Computed values

Calculations on MoPt2Ge3 in Pmc21 with r2SCAN meta-GGA yield a reflectance (λ = 450 nm) of 47 %, a reflectance (λ = 550 nm) of 47 %, a reflectance (λ = 633 nm) of 49 % and a reflectance (λ = 650 nm) of 49 %.